DFT results

Task: estimate the LDA result for tetragonal LaCaS$_{2}$ (space group P4/mmm).
Answer: unit cell volume (4 atoms) 92.14 Å³ and volume per atom 23.04 Å³

Q: What does r²SCAN+rVV10 give for trigonal TlLiS$_{2}$ (space group P$\bar{3}$m1)?
A: The cell volume (4 atoms) is 78.96 Å³.

Q: What does r²SCANh give for triclinic Bi$_{3}$Ge$_{5}$PoO$_{18}$B (space group P1)?
A: The unit cell volume is 412.4 Å³, the number of formula units Z is 1 and the volume per atom is 14.73 Å³.

Q: What does GGA-PBEsol give for Ba3SrIr2O9 (space group P-3m1)?
A: The volume of the unit cell is 231.7 Å³, the number of atoms in the cell is 15 and the volume per atom is 15.44 Å³.

Task: estimate the r²SCAN0 result for rhombohedral Sb.
Answer: cell volume V (hexagonal axes) 189.2 Å³ and number of atoms in the cell 6

Task: estimate the GGA-PBEsol result for orthorhombic NbZr$_{2}$ScC$_{4}$ (space group Imma).
Answer: conventional cell volume 386.3 Å³ and number of formula units Z 4

Task: estimate the PET-OMat-S (machine-learned potential) result for ZnCu2GeSe4 (space group I-4).
Answer: conventional cell volume 360.7 Å³, number of formula units Z 2 and volume per atom 22.54 Å³

Q: What does r²SCAN give for full-Heusler Co2ZrGa (space group Fm-3m)?
A: The unit cell volume is 223.2 Å³ and the number of formula units Z is 4.

Task: estimate the Vashishta (force field) result for 51R-SiC.
Answer: cell volume (hexagonal axes, Z = 51) 1052 Å³

Task: estimate the r²SCAN result for rhombohedral Zn$_{2}$Au$_{4}$ScCa (space group R$\bar{3}$m).
Answer: unit cell volume (hexagonal axes) 456.2 Å³, number of atoms in the cell 24 and volume per atom 19.01 Å³

Task: estimate the HSE result for tetragonal In$_{2}$Co (space group I4/mcm) (remark: doubtful).
Answer: conventional cell volume 228.4 Å³ and number of atoms in the cell 12

Task: estimate the PBE+rVV10L result for ordered Hf$_{0.5}$Zr$_{0.5}$O$_{2}$ (space group P$\bar{4}$m2).
Answer: volume of the unit cell 67.50 Å³ and number of atoms in the cell 6

Q: What does r²SCAN give for cubic IrSeI (space group F$\bar{4}$3m)?
A: The conventional cell volume (48 atoms) is 1315 Å³ and the volume per atom is 27.40 Å³.

Q: What does r²SCAN give for trigonal Ti$_{2}$S (space group P$\bar{3}$m1)?
A: The unit cell volume is 48.45 Å³ and the number of formula units Z is 1.

Task: estimate the SevenNet-l3i5 (machine-learned potential) result for rhombohedral ScNaO$_{2}$ (space group R$\bar{3}$m).
Answer: cell volume (hexagonal axes) 174.1 Å³ and number of atoms in the cell 12

Task: estimate the HSE result for tetragonal Nb$_{3}$MoC$_{2}$N$_{2}$ (space group P4/mmm).
Answer: unit cell volume (Z = 1) 84.46 Å³ and volume per atom 10.56 Å³